La$_3$Ge$_3$Cl$_2$ [C2/m, monoclinic] by r2SCAN+rVV10 → electrons per atom (filled shells, Ge 4p) 2.7, band centre from the Fermi level (filled shells, Ge 4p) -2.70 eV, electrons per atom (filled shells, Cl 3p) 5.3, band centre from the Fermi level (filled shells, Cl 3p) -5.89 eV
Ga$_3$RuHf$_2$ [P6$_3$/mmc, hexagonal] by r2SCAN → field gradient Vzz (Hf) 7.07 ×10²¹ V/m², field gradient's asymmetry (Hf) 0.00, quadrupole coupling size (Hf) 576 MHz, highest NQR line (Hf) 123 MHz, field gradient Vzz (Ru) 4.68 ×10²¹ V/m², field gradient's asymmetry (Ru) 0.00
Bi [I4/mmm, tetragonal] by HSE06 → density of states within about 0.2 eV of the Fermi level 0.559 states/eV per atom, mean Fermi velocity 15.89 10⁵ m/s
CsCdBr3 [P63/mmc], Ag on Cd's site, in the growth that favours it most by r2SCAN+rVV10 with HSE06 band edges → formation energy with Fermi level at valence band top (charge +1) 0.52 eV, formation energy with Fermi level at valence band top (charge 0) 1.11 eV, formation energy with Fermi level at valence band top (charge -1) 2.46 eV, formation energy with Fermi level at valence band top (charge -2) 6.85 eV, formation energy with Fermi level at valence band top (charge -3) 10.83 eV